r2SCAN meta-GGA predicts that In 3d core electrons in In2SbAs in P-4m2 (reference: indium, in space group 139) has an electron binding energy with the Fermi level taken as zero of 444.00 eV, a core-level binding energy shift of 0.10 eV, a core-level shift in the initial-state approximation of -0.17 eV and a screening contribution to the core-level shift of 0.28 eV.
r2SCAN meta-GGA gives TaNb6Al in Pm-3 a C11 of 270 GPa, a C12 of 128 GPa and a C44 of 64.4 GPa.
r2SCAN meta-GGA predicts that TaNbNiP in P2_1/m has a bare plasma frequency ωpl of 3.47 eV, a Fermi-surface rms average of vF of 3.70 ×10⁵ m/s, a figure of merit ρ0λ of 16.0 ×10⁻¹⁶ Ω m², a minimum plasma energy ħω_p of 2.75 eV, a largest principal plasma frequency of 4.08 eV and a ρ × λ (best axis) of 11.5 ×10⁻¹⁶ Ω m².
r2SCAN+rVV10 gives SrSn2Se4 in I222 an avg. Bader vol. (Sr) of 19.8 Å^3, an avg. Bader vol. (Sn) of 22.0 Å^3 and an avg. Bader vol. (Se) of 35.0 Å^3.
DFT (PBEsol) predicts that Hf2Zr4CoIn2 in Amm2 has an atomic volume of 20.5 Å³/atom.
r2SCAN+rVV10 gives UOICl in R3m an E_exf of 14.8 meV Å⁻², an exfoliation energy per atom of 49 meV per atom and an exfoliation energy from a more stable stacking of 15.0 meV Å⁻².
r2SCAN meta-GGA predicts that LaPd2BiAs in P4/nmm has a real part of the dielectric function at 633 nm of 4.1 and an imaginary dielectric function ε2(633 nm) of 16.
r2SCAN+rVV10 shifted to the HSE06 gap gives K2B2Se7 in C2/c an optical absorption edge at 1 μm⁻¹ (direct transitions only) of 3.02 eV, a theoretical optical absorption onset relative to Eg of 0.32 eV, an optical absorption edge at 10 μm⁻¹ (direct transitions only) of 3.23 eV, an absorption coefficient at 589 nm from direct transitions of 0.00 per μm and an ideal solar cell efficiency for a 0.5 μm thick absorber with direct absorption only of 4.1 %.
r2SCAN meta-GGA predicts that Sr4Cu3Ag in Pmm2 has a Cu 3d orbital occupancy per atom of 9.9, an occupied Cu 3d band centre relative to EF of -2.84 eV, an Ag 4d orbital occupancy per atom of 9.9 and an occupied Ag 4d band centre relative to EF of -5.22 eV.
PET-MAD-S 1.6 (machine-learned potential) predicts that InGaBP3 in Cm has a lowest ω_opt(Γ) (< 0 if imaginary) of 90.64 cm⁻¹, a mean κ_lat (T = 300 K) of 26.38 W m-1 K-1 and an isotropic average of the lattice thermal conductivity tensor at 300 K in the absence of isotopic disorder of 26.90 W m-1 K-1.
r2SCAN+rVV10 predicts that InSiTe3 in C2/m (at 600 K) has an a-axis lattice thermal conductivity of 1.5 W m-1 K-1, a κph ∥ b of 1.5 W m-1 K-1 and a phonon thermal conductivity parallel to c of 0.58 W m-1 K-1.
r2SCAN with HSE06 band edges gives a substitutional P impurity at the Si site in Zn2SnSiAs4 in I-4 a (0/+) charge transition level above the VBM of 1.12 eV, a donor ionization energy (0/+) of 0.25 eV, an acceptor ionization energy (−/0) of 1.36 eV and a (−/0) charge transition level below the CBM of 0.01 eV.
r2SCAN meta-GGA gives Nb4AuGeC2 in P-6m2 an atomic volume of 14.7 Å³/atom.
In experiments on Pd2Si (Fe2P type, P-62m), the density is 9.589 g/cm³ (X-ray density). r2SCAN meta-GGA predicts that palladium silicide in P4/nmm has an a-axis lattice constant of 3.759 angstrom, a unit-cell parameter c of 6.218 angstrom, a ρ of 9.107 g/cc, a mean nearest-neighbour (NN) spacing of 2.358 angstrom and a shortest interatomic distance of 2.310 angstrom.
r2SCAN meta-GGA gives LaTaO4 in P21/c a ρ of 8.02 g/cc, a formation energy with respect to competing phases of 48 meV per atom and an energy of cohesion of 7.33 eV per atom.
r2SCAN meta-GGA predicts that ScCoNiSi2 in I-4m2 has an imaginary part of the interband dielectric function at 0.5 eV of 39, an imaginary part of the interband dielectric function at 0.75 eV of 34, an imaginary part of the interband dielectric function at 1 eV of 24, an imaginary part of the interband dielectric function at 1.25 eV of 19, an imaginary part of the interband dielectric function at 1.5 eV of 19 and an imaginary part of the interband dielectric function at 2 eV of 11.
r2SCAN+U shifted to the HSE06 gap gives BaNiFeF7 in Cc a static refractive index n(0) of 1.59, a high-frequency dielectric constant of 2.53, an optical constant n at 589 nm of 1.61, a long-wavelength Δn of 0.029, a birefringence (λ = 589 nm) of 0.035 and an Abbe no. of 41.
r2SCAN meta-GGA gives Co2MnAl in Fm-3m a ⟨q_Bader⟩(Co) of -1.19 e, a ⟨q_Bader⟩(Mn) of 0.44 e and a ⟨q_Bader⟩(Al) of 1.94 e.
r2SCAN meta-GGA predicts that the (100) surface of CuAgGa4 in P4/mmm (ending in half a plane of AgGa2 over CuGa2) has a work function Φ of 4.23 eV.
HSE06 hybrid DFT predicts that ditantalum silicide in I4/mcm (-2.4% biaxial strain in the (110) plane) has a lowest ω_opt(Γ) (< 0 if imaginary) of 107.7 cm⁻¹.
r2SCAN meta-GGA gives HoErAc2O6 in P2_1/c (remark: 4f levels left out) a ΔE_hull of 0.0 meV per atom and a ρ of 9.33 g/cc.
In the lab, NiP2 (Pa-3) shows a = 5.483 Å (pyrite, 298 K) and a density of 4.7 g/cm³ (pyrite). r2SCAN meta-GGA predicts that pyrite-type nickel diphosphide has an a-axis lattice constant of 5.436 angstrom, a ρ of 4.988 g/cc and a mean nearest-neighbour (NN) spacing of 2.205 angstrom.
r2SCAN meta-GGA gives Cd3Hf on top of HfO2 (remark: a learned potential made the glass) a Φm of the separated electrode of 3.663 eV and an unrelaxed work of adhesion of 1.550 J/m².
PBEsol+SOC gives Zr6RuSb2 in P-62m a superconducting gap Δ of 0.93 meV, a relative spread of the superconducting gap of 44 %, a London penetration depth λL of 88 nm, a SC coherence length (ξ) of 31 nm, a γ (with electron-phonon mass enhancement) of 45 mJ/(K² mol of formula units) and a D(EF) including both spins of 1.17 per eV per atom.